CdGeO3 (C2/c) by r2SCAN+SOC -> r2SCAN band gap with spin-orbit coupling 2.18 eV
C17H19MnO2 (P-1, No. 2) by r2SCAN+rVV10 -> conduction-band effective mass at 20° to the b direction 7.8 m_e, electron m* at 15° relative to [011] 31 m_e
ZrAsSe (P4/nmm, No. 129) by r2SCAN -> intraband plasma frequency 4.83 eV, root-mean-square Fermi velocity 7.22 ×10⁵ m/s, figure of merit ρ0λ 17.3 ×10⁻¹⁶ Ω m², lowest Drude plasma frequency 1.28 eV, ħω_p (max) 5.84 eV, resistivity scaling figure of merit ρλ for the best axis 12.2 ×10⁻¹⁶ Ω m²
Hf-Ru-Al compound Hf5Ru6Al (Immm, No. 71) by r2SCAN -> real part of the dielectric function at 633 nm 10, imaginary permittivity ε″ at 633 nm 23
alpha-CaZn2(PO4)2 by r2SCAN shifted to the HSE06 gap -> refractive index n (λ → ∞) 1.63, electronic contribution to the dielectric constant 2.67, refractive index n (λ = 589 nm) 1.65, zero-frequency electronic birefringence Δn(0) 0.032, optical birefringence at 589 nm 0.033, Abbe coefficient 71
In2PSb(110) (I-42d, No. 122), 8.8 Å thick film by HSE06 -> theoretical lowest direct bandgap 1.605 eV
La3ZnGe (P-1) by r2SCAN -> magnitude of CQ(Ge) 13.9 MHz, highest nuclear quadrupole resonance frequency of germanium 2.30 MHz
PbS3 (lead sulfide) (P21/m, No. 11), (001)-oriented surface, Pb-terminated, with S beneath, from the bulk band edges by HSE06 -> surface ionization energy 4.51 eV
Na3IO4 (Pmn21, No. 31) by HSE06 -> theoretical bandgap 3.23 eV
Sr3CaPo4 (Cmmm, No. 65) by r2SCAN+rVV10 -> volume per atom 38.2 Å³ per atom
Zr3TiN4 (zirconium titanium nitride) (Pm-3m, No. 221) by r2SCAN -> luminous transmittance of a 10 nm thick film 71 %, absorptive part ε2 of the interband dielectric function averaged from 800 to 2500 nm 12
Mg-Pd-Ag compound Mg4Pd2Ag (R-3m, No. 166) by r2SCAN -> Pd 4d orbital occupancy per atom 9.7, barycentre of the filled part of the Pd 4d band referenced to the Fermi energy -3.14 eV, Ag 4d orbital occupancy per atom 9.9, barycentre of the filled part of the Ag 4d band referenced to the Fermi energy -5.44 eV